First-principles data

| Formula | Symmetry | Method | Luminous transmittance of a 10 nm thick film [%] | Hyperbolic bandwidth [eV] | Average interband contribution to Im(ε) in the 800–2500 nm range |
|---|---|---|---|---|---|
| CaY3Se4 | Cmmm | r2SCAN | 84 | 0.00 | 9.5 |
| La2PtO4 | I4/mmm | r2SCAN | 85 | 0.52 | 0.03 |
| Rb3Sr(BO3)2 | P-3m1 | r2SCAN | 99 | 0.13 | 1.0 |
| Sr2YSe3 | P-3m1 | r2SCAN+rVV10 | 93 | 0.50 | 5.8 |
| Cu5Ge2 | R-3m | r2SCAN | 72 | 0.00 | 22 |
| Ti4CN3 | P2/c | r2SCAN | 70 | 0.00 | 32 |